DFT results

As measured, Co0.4Fe0.6 (alloy) has a saturation magnetisation of 2.43 T (film, electrodeposited with boron reducer, annealed at 200 C).
Q: What does r²SCAN + spin-orbit coupling give for Fe$_{3}$Co$_{2}$ (P4/mmm)?
A: The dimensionless magnetic hardness (κ) is 0.12 and the spin magnetization μ₀M is 2.46 T.